Computed values

HSE06 hybrid DFT run on TlMoBr5 in P-1 finished: theoretical band gap E_g = 0.93 eV